| Compound | Symmetry | Theory | Unit cell volume (hexagonal axes) [Å³] | Number of atoms in the cell | Volume per atom [Å³] |
|---|---|---|---|---|---|
| YZr3Co6Al2 | R3m | DFT (PBEsol) | 513.3 | 36 | 14.26 |